First-principles data

PtBaTeS$_{6}$ in P$\bar{3}$1m, trigonal by PET-OMat-S (machine-learned potential) => formation energy -0.36 eV/atom
InFrS$_{2}$ in C2/c, monoclinic by PET-MAD-S 1.6+D3(BJ) (machine-learned potential) => lowest optical phonon at the zone centre (negative if imaginary) 20.35 cm⁻¹
Ti$_{3}$Al$_{2}$MgO$_{10}$ in Cm, monoclinic by DFT (r2SCAN) => magnetic moment 0.00 μB/atom
amorphous Hf-doped Al$_{2}$O$_{3}$ (15 cation % Hf) by r²SCAN+rVV10 (remark: a learned potential made the glass) => electronic dielectric constant 3.11, static dielectric constant 10.4